Computed values

With r²SCAN, we obtain for Cu3PSe2S2 in Pmn21 a static k value of 12.
Calculations on PbBiO2F in No. 11 (-0.75% uniaxial strain along [001]) with PBEsol yield a static k value of 25.
With PBEsol, we obtain for tetragonal SrHfO3 in I4/mcm (-1.5% biaxial strain in the (110) plane) a static k value of 44. In the lab, unstrained SrHfO3 (Pnma) shows a static permittivity of 19 (approximate value).
With r²SCAN, we obtain for lanthanum heptatantalate in No. 188 a static k value of 39.
Calculations on Be3Zn3SeTe5 in P3m1 with PBEsol (remark: doubtful) yield a static k value of 10.
With r²SCAN, we obtain for Sr3ScRhO6 in No. 167 a static k value of 13.
Calculations on KNaGeO3 in Pna21 with r²SCAN yield a static k value of 8.
With PBEsol, we obtain for SnMg2F6 in No. 189 (+1% uniaxial strain along [0001], other dimensions held) a static k value of 14.